First-principles data

crystal; space group; theory; result; observed
Pd₂RhScH₂; C2, No. 5; r2SCAN; "volumetric mass density 9.02 g/cc; energy above the convex hull of competing phases 23 meV/atom; E_coh 4.28 eV/atom; density of states at the Fermi level 0.19 per eV per atom"; -
IrLa; P4/mmm, No. 123; r2SCAN+rVV10; "volumetric mass density 12.16 g/cc; E_coh 6.51 eV/atom; density of states at the Fermi level 0.31 per eV per atom"; -
Ni₂Mn₂GeSi; Pmc2₁, No. 26; r2SCAN; "volumetric mass density 7.23 g/cc; energy above the convex hull of competing phases 3 meV/atom; E_coh 4.47 eV/atom; density of states at the Fermi level 0.33 per eV per atom"; -
LiBF₄ (lithium tetrafluoroborate); P3₁21, No. 152; PBE; "volumetric mass density 1.88 g/cc; energy above the convex hull of competing phases -85 meV/atom; E_coh 5.06 eV/atom"; density 1.967 g/cm³